With PBEsol, we obtain for orthorhombic MoTi3N2 (Imm2, no. 44) a volume of the conventional unit cell (12 atoms) of 146.1 Å³.